First-principles data

PBEsol+D3 run on Ca2ZnGa [Fm-3m] finished: lowest Γ-point phonon frequency excluding acoustic modes (imaginary reported as negative) = 91.33 cm^-1
r²SCAN, against HSE06's band edges run on Cd3BeS4 [I-42m], Pb_Cd defect finished: defect donor level below the conduction band edge = 1.86 eV, ionisation energy of the defect's deepest level with respect to the closer band edge = 0.85 eV